Simulation summary

1. AlY4Ge3 [Pmm2, no. 25]: DFT-r2SCAN average interband dielectric loss factor ε″ over the 800–2500 nm band 19
2. Co16Pt13 [I-43m]: DFT-r2SCAN mass per unit volume 15.13 g/cm^3, energy relative to the most stable decomposition products 81 meV atom⁻¹, crystal binding energy relative to isolated atoms 5.21 eV/atom, DOS(E_F) 0.80 per eV per atom
3. CoScGe [Pnma, no. 62]: r²SCAN, from the Fermi surface average plasma frequency ω_p 1.47 eV
4. Ta3Mn3N [I41md]: DFT-r2SCAN ρλ along the worst axis 90.7 ×10⁻¹⁶ Ω m², transport spin polarization 53 %